When monoclinic Li2MnP2O7 [P2_1/c] is calculated with r2SCAN+U, the elastic constant (C11) is 135 GPa, the elastic constant (C12) is 46.7 GPa, the elastic constant (C13) is 48.9 GPa, the elastic constant (C22) is 125 GPa, the elastic constant (C23) is 48.9 GPa and the elastic constant (C33) is 141 GPa.

We ran r2SCAN and r2SCAN+rVV10 on triclinic ZnInAlTe2Se2 [P1] and found that its electronic permittivity is 7.31, its ionic permittivity is 2.90, its refractive index is 2.70, its birefringence is 0.070, its reflectance below the gap is 0.212 and its electronic polarisability is 32.3 Å³ per formula unit.

We ran r2SCAN on W3Mo3Ge2Si10 [Cmmm] and found that its net magnetic moment is 0.00 μB/atom.

We ran PBEsol+DMFT on tetragonal MnCu5P [P4/mmm] and found that its largest lasting moment of a d shell in the paramagnet is 3.637 μB and its largest instantaneous moment of a d shell is 3.736 μB.

When the (010) surface of Sc6GeSe2S3 [C2/m] (16.8 Å film) is calculated with HSE06, the work function is 2.93 eV.

We ran HSE06 on hexagonal Cs4Ag2PAs [P-6m2] (at the lattice parameters of Cs4Na2PAs) and found that its calculated band gap is 0.18 eV.

We ran r2SCAN on the (11-1) surface of SrP2 [P21/c] (ending in P over P, Sr and P) and found that its surface energy is 0.70 J/m2.

We ran r2SCAN+rVV10 on a Cd(0001) coating on quartz-type GeO2(0001) (remark: this method failed a lab check: a work of adhesion's change between two substrates) and found that its work of separation is 0.360 J/m², its work of adhesion (at most twice the metal's surface energy) is 0.359 J/m² and its contact angle is 103 degrees.